Computed values

Compound	Space group	Method	Result
TiCrRu4Ir2	Cmmm	PET-OMat-S (machine-learned potential)	volume of the unit cell (Z = 2) 223.2 Å³
DyYGaAlO₆	#2	r2SCAN	volume of the unit cell (20 atoms) 211.2 Å³
CsBaI₃	#62	PBE	volume of the unit cell 1137 Å³; number of atoms in the cell 20
Mn₃Pt₁₂In	#229	r2SCAN	volume of the unit cell 488.6 Å³; number of atoms in the cell 32; volume per atom 15.27 Å³
Hf₃NbRu₃Co	#38	MACE-MPA-0 (machine-learned potential)	volume of the unit cell (16 atoms) 262.9 Å³
ordered Sr₀.₅Ca₀.₅InAlTe₀.₅Se₃.₅	#1	r2SCAN	volume of the unit cell 405.3 Å³; number of atoms in the cell 14; volume per atom 28.95 Å³
NaBi(CO₃)₂	#26	rev-vdW-DF2	volume of the unit cell (20 atoms) 238.8 Å³
Mg₃TiPd₁₂	#123	r2SCAN	volume of the unit cell 241.4 Å³; number of formula units Z 1